tetragonal TaNbFe₂ (No. 123)
functional: r²SCAN
cell volume per atom: 14 Å³/atom

monoclinic Sc₂TiGeO₇ (No. 8)
functional: PET-OMAD-S (machine-learned potential)
cell volume per atom: 13 Å³/atom

Y2BC2 (I4/mmm)
functional: GGA-PBEsol
cell volume per atom: 14 Å³/atom

trigonal InYAl₂N₄ (No. 156)
functional: GGA-PBEsol
cell volume per atom: 13 Å³/atom